DFT results

formula	space group	system	experiment	functional	remark	result
orthorhombic Ca$_2$RuIrSn$_4$	Amm2, orthorhombic	-	-	r2SCAN	-	heat of formation -0.53 eV per atom
Na4LiCuF8	Cmmm	-	-	r2SCAN	-	electron effective mass m$_n$* (density of states) 15 mₑ; effective density of states in the conduction band at 300 K 1.5e+21 per cm³; spacing of the two lowest conduction bands in the spin channel of the CBM 0.12 eV; m*$_{DOS}$,h 22 mₑ; effective density of states at the valence band edge at 300 K 2.5e+21 per cm³; energy offset ΔE to the next same-spin valence band 0.19 eV
rhombohedral GdMn$_3$V$_4$O$_{12}$	R$\bar{3}$, rhombohedral	-	-	r2SCAN+U	-	average spin moment per Gd atom including induced moments 7 Bohr magnetons; average spin moment per Mn atom including induced moments 4 Bohr magnetons
KNi(SO4)F	Pna21	-	-	r2SCAN+U	-	net magnetization 0.00 μB per atom
tetragonal CaZrCu$_2$	P4/mmm, tetragonal	on the lattice of CaZrIr2	-	AM05	-	DOS near E$_F$ (about ±0.2 eV) 0.857 states/eV per atom
monoclinic LiAgCdSnSe$_4$	Pc, monoclinic	-	-	r2SCAN	-	bulk modulus 39 GPa
orthorhombic Gd$_5$Lu$_3$O$_{12}$	I2$_1$2$_1$2$_1$, orthorhombic	-	-	r2SCAN	-	spontaneous magnetization 0.27 T
orthorhombic TiNbMo	Fmm2, orthorhombic	(011)-oriented surface	-	r2SCAN	-	surface formation energy 2.41 J m-2
trigonal Dy$_2$Rh$_3$In	P$\bar{3}$m1, trigonal	-	-	r2SCAN	-	volume 18.4 A^3/atom
Ba2BiCl	R-3m	-	-	r2SCAN+rVV10	-	E above hull 96 meV atom⁻¹; cohesion energy 3.91 eV per atom; volumetric mass density 5.45 g/cc; formation energy per atom including spin-orbit coupling -1.829 eV per atom
rhombohedral Pb$_2$CdSnTe$_4$	R3m, rhombohedral	+2% uniaxial strain along [0001]	-	r2SCAN	-	lowest ω$_{opt}$(Γ) (< 0 if imaginary) 30.13 cm^-1
monoclinic Ba$_4$PtAu	C2/c, monoclinic	-	-	r2SCAN+rVV10	-	heat of formation -0.57 eV per atom
orthorhombic Ni$_8$ZnGe$_2$	Immm, orthorhombic	-	-	r2SCAN	-	DOS at the Fermi level 0.62 per eV per atom
cubic Ba$_2$LuFeO$_6$	Fm$\bar{3}$m, cubic	-	-	r2SCAN+U	-	1D u$_{rms}$(Ba) at 298 K 0.072 angstrom; 1D u$_{rms}$(Lu) at 298 K 0.058 angstrom; 1D u$_{rms}$(Fe) at 298 K 0.052 angstrom; 1D u$_{rms}$(O) at 298 K 0.081 angstrom
amorphous Nb–La–O (19.6 at.% Nb, 12.5 at.% La and 67.8 at.% O)	-	-	-	r2SCAN+rVV10	a learned potential made the glass	gravimetric density 5.158 g/cc; Young's modulus (Y) 68.397 GPa; ⟨CN_cation⟩ 6.297; mean bond distance 2.219 angstrom; energy of formation -3.236 eV per atom
cubic Ta$_6$NbAl	Pm$\bar{3}$, cubic	-	-	r2SCAN	-	L* 83; a* 0.00; b* 6; colour coordinate C* (CIELAB) 6
monoclinic AgCuInCl$_6$	C2, monoclinic	-	-	r2SCAN	-	electron effective mass m$_n$* (density of states) 3.2 mₑ; effective density of states in the conduction band at 300 K 1.4e+20 per cm³; spacing of the two lowest conduction bands in the spin channel of the CBM 2.23 eV; energy separation to the opposite-spin conduction band minimum 1.99 eV; effective hole mass 1.3 mₑ; m*$_{DOS}$,h 0.91 mₑ
Te2SO7	Pmn21	O vacancy, site 2a at 0 0.06 0.91	-	r2SCAN+rVV10 with HSE06 band edges	further charges may be stable; The perfect crystal gains by a distortion that a defect or a carrier set off in another calculation, so it is probably unstable at 0 K, and these numbers are for the undistorted form	trap level E$_t$ − E$_v$ (+2/0) 1.73 eV; trap depth E$_c$ − E$_t$ (+2/0) 2.73 eV
cubic Ba$_3$GeO$_5$	P$\bar{4}$3m, cubic	holes	-	r2SCAN+SOC	-	thermopower at 300 K for a doping level of 1e+18 cm⁻³ 771 μV K⁻¹; thermopower at 300 K for a doping level of 1e+19 cm⁻³ 572 μV K⁻¹; thermopower at 300 K for a doping level of 1e+20 cm⁻³ 375 μV K⁻¹; thermopower at 300 K for a doping level of 1e+21 cm⁻³ 181 μV K⁻¹
hexagonal K$_2$S$_2$	P6$_3$/mmc, hexagonal	-	-	r2SCAN+rVV10	-	m$_e$* in the ab plane 0.86 mₑ; electron effective mass along c 0.57 mₑ
L12 PuPb$_3$	-	-	density = 12.86 g/cm³ (probably ordered AuCu3 type, X-ray)	r2SCAN	-	volumetric mass density 12.50 g/cc; E$_{compound}$ − E$_{competing}$ phases -73 meV atom⁻¹; cohesion energy 3.28 eV per atom; N(E$_F$) 1.18 per eV per atom
tetragonal Y$_4$Au$_3$Li	P4/mmm, tetragonal	-	-	r2SCAN	-	lowest ω$_{opt}$(Γ) (< 0 if imaginary) 37.44 cm^-1
triclinic C$_6$H$_5$O$_4$N$_3$	P$\bar{1}$, triclinic	-	-	r2SCAN	-	high-frequency dielectric constant ε$_∞$ (r2SCAN) 3.19
half-Heusler TiPtSn	F-43m	interstitial H	-	r2SCAN+rVV10, against HSE06's band edges	-	donor transition level below the conduction band minimum 0.47 eV; acceptor transition level relative to the valence band maximum 0.86 eV; deepest defect transition level, from the nearer of the VBM and CBM 0.47 eV; E$_f$(H_i⁺, E$_F$ = E$_{VBM}$) 0.96 eV